First-principles data

Experimentally, unstrained Al0.5Ga0.5As (alloy, F-43m) has a thermal conductivity of 11 W/(m K) (alloy). With DFT-PBEsol, we obtain for CuAu-ordered GaAlAs2 (space group P-4m2) (+2.4% biaxial strain in the (110) plane) a minimum optical phonon frequency ω_min at the Γ point (imaginary modes negative) of 82.77 cm⁻¹, an average lattice thermal conductivity at room temperature of 32.46 W/m·K, a phonon thermal conductivity κph in the plane normal to c at room temperature of 33.74 W/m·K, a phonon thermal conductivity along the c-axis at room temperature of 29.91 W/m·K and a directionally averaged lattice thermal conductivity at room temperature without isotope scattering of 32.88 W/m·K.
With r2SCAN+rVV10, from the optical spectrum, we obtain for TaSiAs (space group P4/nmm) an intraband plasma frequency of 2.86 eV.
Calculations on Ca2Y2BeN4 (space group C2/m, No. 12) with hybrid DFT (HSE06) yield a theoretical band gap of 1.88 eV.
With DFT (r2SCAN), we obtain for Ni2ZrAl (space group P63/mmc, No. 194) a mass density of 6.76 g/cc, an atomisation energy per atom of 5.29 eV/atom and an electronic density of states at the Fermi level N(EF) of 0.72 per eV per atom.
With DFT-PBEsol, we obtain for MgSe on In2PAs at +0.5% strain, cation first a magnitude of the barrier-layer strain εb of 1.27 %.
With r2SCANh, we obtain for ordered Mg0.5Zn0.5Te (space group P3m1, No. 156) a theoretical min. direct gap of 2.419 eV.
With hybrid DFT (HSE06), we obtain for Tl2CdTe2 (space group Cmc21, No. 36) a theoretical band gap of 1.61 eV.
Calculations on NaBaP (space group P-62m) with DD-r2SCANH with spin-orbit coupling yield a theoretical band gap of 1.87 eV.
With DFT (r2SCAN), we obtain for KCo4O8 (space group R3m) a mass density of 3.85 g/cc, a formation energy ΔEcp relative to the most competing phases of 62 meV/atom, an atomisation energy per atom of 4.57 eV/atom and an electronic density of states at the Fermi level N(EF) of 0.32 per eV per atom.
Calculations on Mg2PoTe (space group P-6m2, No. 187) with r2SCAN+rVV10 yield a formation energy per atom of -0.86 eV/atom.
Calculations on CaRh3B2 (space group P6/mmm, No. 191) with DFT-PBE yield a mass density of 7.75 g/cc, a formation energy ΔEcp relative to the most competing phases of -11 meV/atom, an atomisation energy per atom of 5.89 eV/atom and an electronic density of states at the Fermi level N(EF) of 0.19 per eV per atom.
Calculations on In3AsTe2I2 (space group P3m1, No. 156) with hybrid DFT (HSE06) yield a theoretical band gap of 1.22 eV.